## PdCaN (P4/mmm)
a learned potential, harmonic, on a structure that the potential relaxed and DFT didn't results
first phononic band gap edge ratio from a machine-learned interatomic potential (upper/lower, 1 when there is no gap): 1.04
vibrational zero-point energy calculated with a machine learning force field: 51.5 meV/atom
MLIP vibrational entropy S_vib at 298 K: 77.7 J/(mol K)

## Zr2CS (R3m)
PET-MAD, harmonic (on a structure that the potential relaxed and DFT didn't) results
first phononic band gap edge ratio from a machine-learned interatomic potential (upper/lower, 1 when there is no gap): 1.48
vibrational zero-point energy calculated with a machine learning force field: 53.5 meV/atom
MLIP vibrational entropy S_vib at 298 K: 88.4 J/(mol K)
lattice specific heat C_v at 298 K (harmonic phonons, ML potential): 83.6 J/(mol K)

## Cd7Te6I2 (P-4m2)
PET-MAD, harmonic (on a structure that the potential relaxed and DFT didn't) results
first phononic band gap edge ratio from a machine-learned interatomic potential (upper/lower, 1 when there is no gap): 1
vibrational zero-point energy calculated with a machine learning force field: 17.2 meV/atom
MLIP vibrational entropy S_vib at 298 K: 754 J/(mol K)
lattice specific heat C_v at 298 K (harmonic phonons, ML potential): 366 J/(mol K)

## PdAsH (Imma)
PET-OMAD, harmonic (on a structure that the potential relaxed and DFT didn't) results
first phononic band gap edge ratio from a machine-learned interatomic potential (upper/lower, 1 when there is no gap): 1.86
vibrational zero-point energy calculated with a machine learning force field: 60.0 meV/atom
MLIP vibrational entropy S_vib at 298 K: 78.3 J/(mol K)
lattice specific heat C_v at 298 K (harmonic phonons, ML potential): 59.1 J/(mol K)

## PtSrSb (I41md)
a learned potential, harmonic, on a structure that the potential relaxed and DFT didn't results
first phononic band gap edge ratio from a machine-learned interatomic potential (upper/lower, 1 when there is no gap): 1.39
vibrational zero-point energy calculated with a machine learning force field: 20.5 meV/atom
MLIP vibrational entropy S_vib at 298 K: 132.0 J/(mol K)

## MgZrGe (Pnma), element: Ge
a learned potential, harmonic, on a structure that the potential relaxed and DFT didn't results
first phononic band gap edge ratio from a machine-learned interatomic potential (upper/lower, 1 when there is no gap): 1.13
vibrational zero-point energy calculated with a machine learning force field: 36.3 meV/atom
MLIP vibrational entropy S_vib at 298 K: 88.2 J/(mol K)
average vibrational frequency of Ge from a machine-learning potential: 169 cm⁻¹
one-dimensional root-mean-square displacement of germanium at 298 K (MLIP): 0.075 Å

## CrFeCsF7 (P21)
PET-OMat, harmonic (on a structure that the potential relaxed and DFT didn't) results
first phononic band gap edge ratio from a machine-learned interatomic potential (upper/lower, 1 when there is no gap): 1.07
vibrational zero-point energy calculated with a machine learning force field: 47.7 meV/atom
MLIP vibrational entropy S_vib at 298 K: 277 J/(mol K)
lattice specific heat C_v at 298 K (harmonic phonons, ML potential): 213 J/(mol K)

## Sr3NaSbO6 (R-3c), element: Sb
a learned potential, harmonic, on a structure that the potential relaxed and DFT didn't results
first phononic band gap edge ratio from a machine-learned interatomic potential (upper/lower, 1 when there is no gap): 1.04
vibrational zero-point energy calculated with a machine learning force field: 56.4 meV/atom
MLIP vibrational entropy S_vib at 298 K: 245 J/(mol K)
average vibrational frequency of Sb from a machine-learning potential: 250 cm⁻¹
one-dimensional root-mean-square displacement of antimony at 298 K (MLIP): 0.056 Å